Simulation summary

formula & symmetry & theory & remark & result \\
\hline
MnGa2SbO8 & Cmmm & hybrid DFT (HSE06) & - & volume of the conventional unit cell (24 atoms) 244.6 Å³; volume per atom 10.19 Å³ \\
Na$_8$Si$_7$O$_{18}$ & R$\bar{3}$m & DFT (r2SCAN) & - & volume of the unit cell (hexagonal axes) 1102 Å³; number of atoms in the cell 99 \\
Ge & Im-3m & DFT (r2SCAN) & - & conventional cell volume 37.33 Å³; number of atoms in the cell 2 \\
Sr$_7$W$_4$O$_{19}$ & C2/m & r2SCAN+rVV10 & - & cell volume V (Z = 2) 783.6 Å³ \\
MgCdSSe & R3m & DFT (PBEsol) & - & unit cell volume (hexagonal axes, 12 atoms) 304.4 Å³ \\
Hg$_3$ZnS$_3$Te & R3m & PET-MAD-S 1.6 (machine-learned potential) & - & unit cell volume (hexagonal axes) 635.5 Å³; number of formula units Z 3 \\
LaBiAl$_2$O$_6$ & Fm$\bar{3}$m & DFT (r2SCAN) & - & cell volume 429.0 Å³; number of formula units Z 4 \\
PtPdTe$_3$S & Cm & rVV10 & - & volume of the unit cell 289.5 Å³; number of atoms in the cell 12 \\
WCu$_2$Zn & P4/mmm & DFT (r2SCAN) & - & conventional cell volume 52.08 Å³; number of atoms in the cell 4 \\
SrZrSbPO$_8$ & Cm & hybrid DFT (HSE06) & - & unit-cell volume 367.5 Å³; number of atoms in the cell 24 \\
Ba$_2$ZrTiO$_6$ & P4/mmm & PET-MAD-S 1.6 (machine-learned potential) & - & conventional cell volume 137.7 Å³; number of formula units Z 1 \\
LaPt$_3$Se$_4$ & Pm$\bar{3}$n & r2SCAN+rVV10 & - & volume of the unit cell (16 atoms) 346.1 Å³ \\
ordered W$_{0.5}$Mo$_{0.5}$O$_3$ & Pm & rVV10 & - & unit cell volume (8 atoms) 102.9 Å³ \\
Ga5N2P2As & Imm2 & DFT (PBEsol) & - & unit-cell volume (20 atoms) 330.9 Å³; volume per atom 16.55 Å³ \\
Cs$_{23}$Ba$_3$GdNi$_4$F$_{48}$ & P1 & r2SCAN+U & - & unit cell volume 1796 Å³; number of atoms in the cell 79 \\
Lu$_4$SnCN$_2$ & P3m1 & DFT (PBE) & - & volume of the unit cell 136.7 Å³; number of formula units Z 1 \\
Zr3MoC4 & C2/m & MACE-MPA-0 (machine-learned potential) & - & conventional cell volume (Z = 2) 197.1 Å³; volume per atom 12.32 Å³ \\
Sc3In2AlN6 & P-3m1 & r2SCAN+rVV10 & - & unit cell volume 134.6 Å³; number of formula units Z 1 \\
TiCu & P$\bar{6}$m2 & DFT (PBEsol) & - & unit cell volume (2 atoms) 27.51 Å³ \\
MgCdZn$_4$P$_4$ & C2/m & MACE-MPA-0 (machine-learned potential) & - & cell volume V 370.4 Å³; number of formula units Z 2 \\
Rb$_2$NbBr$_2$I$_4$ & C2/m & SevenNet-0 (machine-learned potential) & - & unit cell volume (18 atoms) 761.0 Å³ \\
Y$_4$SnBiN & Cmcm & r2SCAN+rVV10 & - & cell volume V 701.1 Å³; number of formula units Z 4; volume per atom 25.04 Å³ \\
ZrTiAg$_2$Si$_4$ & P4mm & r2SCAN+SOC & - & cell volume (8 atoms) 128.9 Å³ \\
LaYGa2O6 & I-4 & DFT (r2SCAN) & - & unit cell volume (Z = 16) 2085 Å³; volume per atom 13.03 Å³ \\
Sc$_3$RhIr$_2$Sn$_3$ & P$\bar{6}$2m & DFT (r2SCAN) & - & conventional cell volume (9 atoms) 167.8 Å³ \\
Zr$_2$Ta & P3m1 & DFT-LDA & - & unit cell volume (Z = 4) 237.1 Å³ \\
Sc$_2$GaN$_3$ & P6$_3$/mmc & DFT (PBE) & - & volume of the conventional unit cell (12 atoms) 154.8 Å³ \\
LiO & P4$_2$/mnm & MS2 & - & unit-cell volume 76.60 Å³; number of atoms in the cell 8 \\
Ce$_3$FeAlS$_7$ & P6$_3$ & DFT (r2SCAN) & - & cell volume V 533.8 Å³; number of formula units Z 2; volume per atom 22.24 Å³ \\
Ti$_4$MoCAs$_4$ & P3m1 & DFT (PBE) & doubtful & volume of the unit cell (10 atoms) 156.4 Å³ \\
La3Se4 & I-43d & DFT (r2SCAN) & - & unit cell volume 754.6 Å³; number of atoms in the cell 28 \\
CdNiO$_2$ & Fd$\bar{3}$m & r2SCAN+U & - & unit cell volume (Z = 16) 704.6 Å³ \\